| formula | symmetry | theory | volume of the conventional unit cell [Å³] | number of formula units Z |
|---|---|---|---|---|
| tetragonal Ba2CuAl7 | P-4m2 | PBEsol | 222.4 | 1 |